CoP2 (space group P21/c), temperature: 300
functional: r2SCAN
free path beyond which half of the heat is carried at 300 K by the Boltzmann equation in r2SCAN: 78.0 nm

potassium hexachloromolybdate(IV) (space group P4/mnc)
functional: r²SCAN+U+rVV10
formation energy: -1.68 eV per atom
expt.: K2MoCl6 (Fm-3m): formation enthalpy -1475 kJ/mol (single crystal, 298 K)